First-principles data

Zn<sub>5</sub>Te<sub>4</sub>S in I-4
functional: r2SCAN+rVV10
volume: 26.1 Å³/atom

RbV<sub>2</sub>(PO<sub>4</sub>)<sub>3</sub> in C2
functional: r2SCAN+U
magnetisation: 0.10 T

Ca<sub>3</sub>SnTe<sub>4</sub> in P4/mmm, free holes
functional: HSE06+SOC
Seebeck coefficient at 900 K (doping 1e+18 per cm³): 461 μV/K
Seebeck coefficient at 900 K (doping 1e+19 per cm³): 302 μV/K
Seebeck coefficient at 900 K (doping 1e+20 per cm³): 122 μV/K

MgCdGe<sub>2</sub>P<sub>3</sub>As in P1, +4.5% uniaxial strain parallel to [010]
functional: PET-OMAD-S (machine-learned potential)
volume: 22.9 Å³/atom